Calculated properties

compound & symmetry & system & functional & remark & result \\
\hline
Ni$_2$Si$_3$ (nickel silicide) & P6$_3$/mmc & aluminum-for-nickel substitution, substituted fraction x = 1/12 & r2SCAN & - & N(E) within ~0.4 eV of E$_F$ 0.260 states/eV per atom \\
intermetallic Nb$_6$RhAu & Pm-3 & zirconium-for-niobium substitution, substituted fraction x = 1/24 & r2SCAN & - & N(E) within ~0.4 eV of E$_F$ 0.934 states/eV per atom \\
NbAlCo4 & Pmma & 2 + 2 superlattice & MS1 & - & N(E) within ~0.4 eV of E$_F$ 0.518 states/eV per atom; spin polarisation of the electronic states near the Fermi level 12.53 %; largest atomic spin magnetic moment 1.059 μB \\
Cu4Sn2SeSTe4 & Cm & - & r2SCAN & - & N(E) within ~0.4 eV of E$_F$ 0.227 states/eV per atom \\
Hf2TaSe3Te3 & P3m1 & neutral Hf vacancy (next to 6 Te), 36-atom cell & TM & - & N(E) within ~0.4 eV of E$_F$ 0.462 states/eV per atom \\
Nb$_6$C$_3$N$_2$ & C2/m & - & AM05 & - & N(E) within ~0.4 eV of E$_F$ 0.399 states/eV per atom \\
ScNb2Rh9 & P4/mmm & neutral N interstitial, 48-atom cell & HSE06 & - & N(E) within ~0.4 eV of E$_F$ 0.443 states/eV per atom \\
intermetallic TiNbMo$_2$ & Fm-3m & neutral titanium monovacancy, 32-atom simulation cell & r2SCAN & - & N(E) within ~0.4 eV of E$_F$ 0.996 states/eV per atom \\
Hf3ZrS5Te3 & P3m1 & - & r2SCAN & - & N(E) within ~0.4 eV of E$_F$ 0.220 states/eV per atom \\
Ge$_3$Si$_5$C$_6$ & Cm & neutral silicon monovacancy (site 4 of 5), 42-atom simulation cell & LDA & - & N(E) within ~0.4 eV of E$_F$ 0.093 states/eV per atom \\
MoTaSi$_2$C$_4$ & P3m1 & P3m1 site ordering, fraction of unlike pairs = 30% & OFR2 & - & N(E) within ~0.4 eV of E$_F$ 0.423 states/eV per atom \\
AlB2-type TiB2 & P6/mmm & Sr substituting for Ti, 1 in 8 & rMS-RPBEl & - & N(E) within ~0.4 eV of E$_F$ 0.182 states/eV per atom \\
BaSrRhO3 & C2/m & - & HSE06 & - & N(E) within ~0.4 eV of E$_F$ 0.268 states/eV per atom \\
Au$_2$TaZr$_7$C$_4$As$_2$ & P3m1 & middle dopant–dopant configuration & PBEsol & - & N(E) within ~0.4 eV of E$_F$ 0.517 states/eV per atom \\
intermetallic Y$_3$Pd$_3$Ag$_2$ & P6$_3$/mcm & neutral silver monovacancy, 32-atom simulation cell & rev-vdW-DF2 & - & N(E) within ~0.4 eV of E$_F$ 0.597 states/eV per atom \\
In$_7$NSb$_6$ & R3m & - & LDA & - & N(E) within ~0.4 eV of E$_F$ 0.162 states/eV per atom \\
NbVMo$_2$B$_4$ (niobium vanadium molybdenum boride) & Amm2 & - & PBEsol & - & N(E) within ~0.4 eV of E$_F$ 0.417 states/eV per atom \\
BaCo$_2$S$_3$ (barium cobalt sulfide) & Cmcm & iodine-for-sulfur substitution (4-fold site), substituted fraction x = 1/12 & PBEsol & - & N(E) within ~0.4 eV of E$_F$ 0.792 states/eV per atom; spin polarisation of the electronic states near the Fermi level -2.06 %; M$_{tot}$ per cell 8.362 μB; largest atomic spin magnetic moment 1.117 μB \\
La$_2$Cu$_2$O$_5$ (lanthanum copper oxide) & Pbam & ε$_{biax}$ = +1.6% in the (100) plane & rev-vdW-DF2 & - & N(E) within ~0.4 eV of E$_F$ 0.242 states/eV per atom \\
Al$_3$InMg$_2$Y$_3$La$_3$ & Imm2 & - & vdW-DF3-opt1 & - & N(E) within ~0.4 eV of E$_F$ 0.699 states/eV per atom \\
La2Ir3RhSi4 & C222 & Al substituting for Si (next to 4 Ir and 1 Si), 1 in 12 & r2SCAN+D3(BJ) & - & N(E) within ~0.4 eV of E$_F$ 0.392 states/eV per atom \\
Nb$_3$S$_4$ (niobium sulfide) & P6$_3$/m & - & r2SCAN+D3(BJ)-ATM & - & N(E) within ~0.4 eV of E$_F$ 0.406 states/eV per atom \\
Ca$_5$Sn$_3$H (calcium tin hydride) & Fmmm & - & HSE06 & - & N(E) within ~0.4 eV of E$_F$ 0.394 states/eV per atom \\
intermetallic YNi$_4$Zn$_8$ & C2/m & neutral carbon interstitial defect, 26-atom simulation cell & HSE06 & - & N(E) within ~0.4 eV of E$_F$ 0.341 states/eV per atom \\
paramelaconite (Cu$_4$O$_3$) & - & chlorine-for-oxygen substitution (site 1 of 2), substituted fraction x = 1/12 & BEEF-vdW & - & N(E) within ~0.4 eV of E$_F$ 0.461 states/eV per atom; spin polarisation of the electronic states near the Fermi level -5.01 %; M$_{tot}$ per cell 3.579 μB; largest atomic spin magnetic moment 0.278 μB \\
WSiC$_2$ & R3m & neutral tungsten monovacancy, 28-atom simulation cell & PBEsol & - & N(E) within ~0.4 eV of E$_F$ 0.379 states/eV per atom \\
intermetallic NbPt$_4$ & I4/m & - & r2SCAN & - & N(E) within ~0.4 eV of E$_F$ 0.947 states/eV per atom; maximum zone-centre phonon frequency ω$_{max}$ of the modelled cell 196.8 cm⁻¹ \\
TiV$_2$WSi$_8$ (titanium vanadium tungsten silicide) & P2 & neutral silicon monovacancy (site 1 of 8), 36-atom simulation cell & r2SCAN+SOC & - & N(E) within ~0.4 eV of E$_F$ 0.403 states/eV per atom \\
Ti$_2$NbSi$_2$C$_5$ & P3m1 & germanium-for-carbon substitution (next to 3 Si and 1 Ti), substituted fraction x = 1/15 & LDA & - & N(E) within ~0.4 eV of E$_F$ 0.318 states/eV per atom \\
Ni$_2$SnSb (nickel tin antimonide) & Amm2 & - & PBEsol & doubtful & N(E) within ~0.4 eV of E$_F$ 0.480 states/eV per atom \\
CdTlCl & P4/nmm & - & HSE06 & - & N(E) within ~0.4 eV of E$_F$ 0.110 states/eV per atom \\
La2LuY3Bi6 & C2/m & - & r2SCAN & - & N(E) within ~0.4 eV of E$_F$ 0.124 states/eV per atom; maximum zone-centre phonon frequency ω$_{max}$ of the modelled cell 160.2 cm⁻¹; alloy formation enthalpy from the R-3m parent compounds LaYBi$_2$ and LuYBi$_2$ 11.09 meV/atom \\